Task: estimate the DFT (r2SCAN) result for Sc5Mg2Hf2Ga4B16 [P-6m2, No. 187].
Answer: elongation of the Wulff polyhedron 1, ECS flatness 3.22, proportion of the equilibrium particle surface occupied by the dominant facet type 62 % and mean surface energy of the equilibrium morphology 1.45 J/m2

Task: estimate the DFT (r2SCAN) result for monoclinic monocalcium gallate (remark: with most of the surface rearranged).
Answer: elongation of the Wulff polyhedron 1.061, ECS flatness 1.16, proportion of the equilibrium particle surface occupied by the dominant facet type 17 %, mean surface energy of the equilibrium morphology 1.25 J/m2, formation energy E_f of 5 nm NPs -2.325 eV atom⁻¹ and sphericity Ψ of the equilibrium particle shape 0.95

Task: estimate the DFT (r2SCAN) result for θ-aluminium trifluoride (remark: with most of the surface rearranged).
Answer: elongation of the Wulff polyhedron 1, ECS flatness 1.02, proportion of the equilibrium particle surface occupied by the dominant facet type 40 %, mean surface energy of the equilibrium morphology 1.09 J/m2, formation energy E_f of 5 nm NPs -3.747 eV atom⁻¹ and sphericity Ψ of the equilibrium particle shape 0.96